We ran Boltzmann equation in PET-OMat, on a structure that the potential relaxed and DFT didn't on nickel bromate (Ni(BrO₃)₂) (space group P2₁, No. 4) (temperature: 300) (remark: without scattering by spins) and found that its lattice thermal conductivity along b at 300 K by the Boltzmann equation in a learned potential is 0.78 W/(m K) and its lattice thermal conductivity along c at 300 K by the Boltzmann equation in a learned potential is 1.39 W/(m K).